DFT results

Q: What does r²SCAN give for Pt3AuB (C2/m)?
A: The unit-cell volume (Z = 4) is 290.8 Å³.

Q: What does GFN1-xTB (tight binding) give for TiMoS4 (P-6m2) (remark: doubtful: it relaxed to a cell whose proportions differ from the given one's by over 8%)?
A: The unit-cell volume is 105.6 Å³ and the number of formula units Z is 1.

Q: What does PET-OMAD-S (machine-learned potential) give for Pb5ZnSe6 (C2/m)?
A: The unit-cell volume is 646.1 Å³ and the number of formula units Z is 2.

Task: estimate the GGA-PBE result for LaWOs3B4 (Pc).
Answer: unit-cell volume 239.6 Å³, number of atoms in the cell 18 and volume per atom 13.31 Å³

Task: estimate the PBEsol+D3(BJ) result for antifluorite sodium oxide.
Answer: unit-cell volume (Z = 4) 162.3 Å³

Q: What does LDA give for TaPd3 (Pmmn)?
A: The unit-cell volume (8 atoms) is 117.3 Å³.

Q: What does HSE give for Ba4Zn (I4/m)?
A: The unit-cell volume (Z = 2) is 525.2 Å³ and the volume per atom is 52.52 Å³.

Task: estimate the PET-OMAD-S (machine-learned potential) result for ScInN2 (I41/amd).
Answer: unit-cell volume 190.4 Å³ and number of formula units Z 4

Q: What does GGA-PBE give for L10 PtZn (P4/mmm)?
A: The unit-cell volume is 29.18 Å³, the number of formula units Z is 1 and the volume per atom is 14.59 Å³.

Q: What does r²SCAN give for Zn3SeS2 (P3m1)?
A: The unit-cell volume is 123.6 Å³ and the number of atoms in the cell is 6.

Q: What does rVV10 give for HfB2O5 (P21/c)?
A: The unit-cell volume is 280.0 Å³ and the number of formula units Z is 4.

Q: What does HSE give for MgScCuZn (F-43m)?
A: The unit-cell volume is 274.3 Å³ and the number of formula units Z is 4.